First-principles data

nickel(001)/hafnium oxide (001) (baddeleyite structure) interface by r2SCAN+rVV10 (remark: this method failed a lab check: a work of adhesion's change between two substrates) → W_sep 1.91 J m⁻², effective work of adhesion min(W_sep, 2γ_metal) 1.91 J m⁻², contact angle (CA) 110 deg
AgCd2GaS4(100) (Pmn21) on top of CaAgAs(10-10) (P-62m) by r2SCAN+rVV10 → W_sep 1.10 J m⁻², d_min (film–substrate) 2.52 Å, interface dipole potential 1.75 eV
scandium niobate (110) (P2/c) on top of aluminum antimonide (110) (F-43m) by r2SCAN+rVV10 → W_sep 0.734 J m⁻², d_min (film–substrate) 1.76 Å, interface dipole potential -0.614 eV
tungsten(110)/zirconium nitride (110) (rock salt structure) interface by r2SCAN+rVV10 → W_sep 4.08 J m⁻², effective work of adhesion min(W_sep, 2γ_metal) 4.08 J m⁻², contact angle (CA) 88 deg, interfacial distance 2.15 Å